Formula & Space group & Functional & Remark & Share of the equilibrium shape on its main form of face [%] \\
\hline
MgRh₃In₃ & R3̄m & r²SCAN+rVV10 & 73% if the elements aren't told apart & 41 \\